First-principles data

Calculations on Ge vacancy in β-Ge3N4 (P63/m) with HSE06 yield an acceptor ionization energy (0/−1) of 2.84 eV, a trap depth Ec − Et (0/−1) of 0.86 eV, a trap level Et − Ev (−3/−4) of 2.89 eV and a trap depth Ec − Et (−3/−4) of 0.81 eV.
Calculations on Ho on Zn's site in ZnGaON (Pca21) with r2SCAN with HSE06 band edges (remark: further charges may be stable; 4f levels left out) yield a trap level Et − Ev (+1/0) of 2.65 eV and a donor ionization energy (+1/0) of 0.03 eV.
Calculations on a W_Hf center in CdI2-type hafnium(IV) sulfide with DD-RSH-CAM yield a trap level Et − Ev (+2/+1) of 0.40 eV, a trap depth Ec − Et (+2/+1) of 1.71 eV, a trap level Et − Ev (+1/0) of 0.73 eV, a donor ionization energy (+1/0) of 1.37 eV, an acceptor ionization energy (0/−1) of 1.10 eV and a trap depth Ec − Et (0/−1) of 1.00 eV.
Calculations on a Mg_Ga center in strontium lanthanum gallate (SrLaGaO4) (I4mm) with r2SCAN with HSE06 band edges (remark: further charges may be stable) yield an acceptor ionization energy (0/−1) of 0.90 eV and a trap depth Ec − Et (0/−1) of 3.89 eV.
Calculations on Be on B's site in Bi3B5O12 (Pnma) (site 4c at 0.44 0.25 0.61) with HSE06 (remark: further charges may be stable) yield an acceptor ionization energy (0/−1) of 0.76 eV and a trap depth Ec − Et (0/−1) of 3.93 eV.
With HSE06, we obtain for a H_i center in V2O9Se2 (P2_1/c) (remark: further charges may be stable) a trap level Et − Ev (+1/0) of 2.05 eV and a donor ionization energy (+1/0) of 1.25 eV.
With HSE06, we obtain for an O_N center in α-phosphorus(V) nitride (C2/c) (8f lattice site located at 0.13, 0.36, 0.19) a trap level Et − Ev (+1/−1) of 3.17 eV and a trap depth Ec − Et (+1/−1) of 1.89 eV.
With r2SCAN with HSE06 band edges, we obtain for a V_F center in scandium indium fluoride (ScInF4) (C2/c) (8f lattice site located at 0.11, 0.1, 0.94) (remark: further charges may be stable) a trap level Et − Ev (+1/0) of 2.01 eV, a donor ionization energy (+1/0) of 1.66 eV, an acceptor ionization energy (0/−1) of 2.50 eV and a trap depth Ec − Et (0/−1) of 1.17 eV.
Calculations on a Cl_O center in delafossite CuYO2 (R-3m) with HSE06 (remark: further charges may be stable) yield a trap level Et − Ev (+1/0) of 2.76 eV, a donor ionization energy (+1/0) of 1.15 eV, an acceptor ionization energy (0/−1) of 2.98 eV and a trap depth Ec − Et (0/−1) of 0.94 eV.
Calculations on a N_O center in HfBaSi3O9 (P-6c2) (6k position, fractional coordinates 0.42, 0.28, 0.25) with r2SCAN with HSE06 band edges (remark: further charges may be stable) yield an acceptor ionization energy (0/−1) of 2.57 eV and a trap depth Ec − Et (0/−1) of 3.90 eV.
Calculations on an Al_Ho center in huntite-type holmium aluminium borate with r2SCAN with HSE06 band edges (remark: 4f levels left out) yield an acceptor ionization energy (0/−1) of 6.09 eV, a trap depth Ec − Et (0/−1) of 1.43 eV, a trap level Et − Ev (−1/−2) of 6.74 eV and a trap depth Ec − Et (−1/−2) of 0.79 eV.
Calculations on interstitial H in α-SrCN2 (Pnma) with HSE06 yield a trap level Et − Ev (+1/−1) of 2.83 eV and a trap depth Ec − Et (+1/−1) of 2.01 eV.
Calculations on a La_Ti center in cubic perovskite strontium titanium trioxide with DD-RSH-CAM (remark: The perfect crystal gains by a distortion that a defect or a carrier set off in another calculation, so it is probably unstable at 0 K, and these numbers are for the undistorted form) yield a trap level Et − Ev (+1/−1) of 1.47 eV and a trap depth Ec − Et (+1/−1) of 2.79 eV.
With HSE06, we obtain for a Se_i center in silver copper niobium selenide (AgCu2NbSe4) (P-42m) a trap level Et − Ev (+1/0) of 0.19 eV, a donor ionization energy (+1/0) of 1.83 eV, an acceptor ionization energy (0/−1) of 1.94 eV and a trap depth Ec − Et (0/−1) of 0.08 eV.
With HSE06, we obtain for Cl on O's site in Ba4SrO5 (I4/m) (site 2b at 0 0 0.5) a trap level Et − Ev (+1/0) of 3.49 eV and a donor ionization energy (+1/0) of 0.00 eV.
Calculations on a V_Al center in corundum (aluminum(III) oxide) with PBE0 (remark: v_Al can rearrange into a lower defect) yield an acceptor ionization energy (0/−1) of 1.90 eV, a trap level Et − Ev (−1/−2) of 2.03 eV and a trap level Et − Ev (−2/−3) of 2.27 eV.
With r2SCAN+rVV10 with HSE06 band edges, we obtain for S on Cd's site in Cd4SeS3 (Pmn21) (site 2a at 0 0.82 0.48) a trap level Et − Ev (−1/−2) of 1.78 eV and a trap depth Ec − Et (−1/−2) of 0.26 eV.
Calculations on a V_Se center in diantimony triselenide (Sb2Se3) (C2/m) (4i position, fractional coordinates 0.12, 0, 0.96) with r2SCAN+rVV10 with HSE06 band edges (remark: further charges may be stable) yield a trap level Et − Ev (+2/0) of 0.47 eV and a trap depth Ec − Et (+2/0) of 0.36 eV.
With r2SCAN with HSE06 band edges, we obtain for a N_Se center in Cu2SrGeSe4 (Ama2) (4b (0.25, 0.05, 0.25)) (remark: further charges may be stable) an acceptor ionization energy (0/−1) of 0.34 eV and a trap depth Ec − Et (0/−1) of 1.36 eV.
With HSE06, we obtain for a Ca_Mo center in molybdenite (moly disulfide) (P6_3/mmc) (remark: further charges may be stable) an acceptor ionization energy (0/−1) of 0.20 eV, a trap depth Ec − Et (0/−1) of 1.26 eV, a trap level Et − Ev (−1/−2) of 0.81 eV and a trap depth Ec − Et (−1/−2) of 0.64 eV.
With r2SCAN+rVV10 with HSE06 band edges, we obtain for a H_i center in Sc2CF2 (P-3m1) (remark: further charges may be stable) a trap level Et − Ev (+1/−1) of 1.50 eV and a trap depth Ec − Et (+1/−1) of 0.35 eV.
Calculations on a V_S center in gold indium sulfide (AuInS) (P2_1/c) with r2SCAN with HSE06 band edges (remark: further charges may be stable) yield a trap level Et − Ev (+2/0) of 0.69 eV and a trap depth Ec − Et (+2/0) of 0.70 eV.
Calculations on a Cr_Mg center in MgBa2B6O12 (R-3) with r2SCAN with HSE06 band edges (remark: further charges may be stable) yield a trap level Et − Ev (−2/−3) of 6.76 eV and a trap depth Ec − Et (−2/−3) of 0.43 eV.
With r2SCAN with HSE06 band edges, we obtain for a Mo_Mg center in magnesium molybdenum oxide (Mg2Mo3O8) (P6_3mc) (2b site (1/3, 2/3, 0.44)) (remark: further charges may be stable) a trap level Et − Ev (+3/+2) of 0.42 eV, a trap depth Ec − Et (+3/+2) of 2.56 eV, a trap level Et − Ev (+2/+1) of 0.97 eV, a trap depth Ec − Et (+2/+1) of 2.01 eV, a trap level Et − Ev (+1/0) of 2.32 eV and a donor ionization energy (+1/0) of 0.66 eV.
Calculations on a V_O center in copper tantalum oxide (Cu3Ta7O19) (P6_3/m) (Wyck. 4e, frac. coords [0, 0, 0.16]) with HSE06 (remark: further charges may be stable) yield a trap level Et − Ev (+2/+1) of 1.50 eV, a trap depth Ec − Et (+2/+1) of 0.92 eV, a trap level Et − Ev (+1/0) of 1.79 eV and a donor ionization energy (+1/0) of 0.62 eV.
With r2SCAN with HSE06 band edges, we obtain for a Li_Ca center in dmitryivanovite (calcium monoaluminate) (Wyck. 4e, frac. coords [0.47, 0.24, 0.15]) an acceptor ionization energy (0/−1) of 1.27 eV and a trap depth Ec − Et (0/−1) of 4.99 eV.
Calculations on a Se_Zn center in wurtzite zinc monoselenide with DD-RSH-CAM yield a trap level Et − Ev (+2/+1) of 0.44 eV, a trap depth Ec − Et (+2/+1) of 2.68 eV, a trap level Et − Ev (+1/0) of 0.84 eV, a donor ionization energy (+1/0) of 2.27 eV, an acceptor ionization energy (0/−1) of 2.15 eV and a trap depth Ec − Et (0/−1) of 0.97 eV.
With HSE06, we obtain for a Fe_Mg center in Mg4Sb2O9 (P-3c1) (Wyckoff 4d, x = 1/3, y = 2/3, z = 0.31) a trap level Et − Ev (+2/+1) of 0.02 eV, a trap depth Ec − Et (+2/+1) of 4.81 eV, a trap level Et − Ev (+1/0) of 3.02 eV and a donor ionization energy (+1/0) of 1.81 eV.
Calculations on a Li_i center in lithium rhenium oxide (Li5ReO6) (C2/m) with r2SCAN with HSE06 band edges (remark: further charges may be stable) yield a trap level Et − Ev (+1/0) of 2.75 eV and a donor ionization energy (+1/0) of 0.85 eV.
With r2SCAN with HSE06 band edges, we obtain for a V_Ta center in aluminum orthotantalate (AlTaO4) (I4_1md) (remark: further charges may be stable) a trap level Et − Ev (−2/−3) of 1.84 eV, a trap depth Ec − Et (−2/−3) of 2.43 eV, a trap level Et − Ev (−3/−4) of 2.29 eV, a trap depth Ec − Et (−3/−4) of 1.98 eV, a trap level Et − Ev (−4/−5) of 2.58 eV and a trap depth Ec − Et (−4/−5) of 1.69 eV.
Calculations on a Co_V center in V2O11Se2 (C2/c) with r2SCAN with HSE06 band edges yield a trap level Et − Ev (+4/+3) of 0.33 eV, a trap depth Ec − Et (+4/+3) of 3.41 eV, a trap level Et − Ev (+1/0) of 1.86 eV, a donor ionization energy (+1/0) of 1.88 eV, an acceptor ionization energy (0/−1) of 2.19 eV and a trap depth Ec − Et (0/−1) of 1.55 eV.
With PBE0, we obtain for the S_O–Ca_Hf complex in monoclinic hafnium(IV) oxide (remark: Ca_Hf–S_O(+4) may not be converged) a trap level Et − Ev (+4/+2) of 1.79 eV.